NaScVCl6 (P-31c) by r2SCAN+U -> effective density of valence states at 300 K 2e+21 per cm³, distance to the next valence band of its spin 0.00 eV, distance to the valence top of the other spin 2.24 eV
triclinic PuPbLi2Br8 (P-1) by r2SCAN+rVV10 -> effective density of valence states at 300 K 7.1e+19 per cm³, distance to the next valence band of its spin 0.10 eV, distance to the valence top of the other spin 0.02 eV
Ca3V2O3S4 (P63) by r2SCAN meta-GGA -> effective density of valence states at 300 K 3.9e+20 per cm³, distance to the next valence band of its spin 0.00 eV, distance to the valence top of the other spin 0.82 eV
KCuMnCl6 (C2) by r2SCAN+U+rVV10 -> effective density of valence states at 300 K 7.8e+20 per cm³, distance to the next valence band of its spin 0.02 eV, distance to the valence top of the other spin 0.05 eV